| compound | space group | functional | result |
|---|---|---|---|
| calcium amidoborane (CaB2N2H10) | C2 | r²SCAN+rVV10 and r²SCAN | maximum effective transverse piezoelectric stress constant of a clamped thin film 0.30 C/m²; highest piezoelectric harvester figure of merit 2.3 GPa |
| Fe4Ni5Zn | Pmmm | r2SCAN | heat of formation -0.1 eV atom⁻¹ |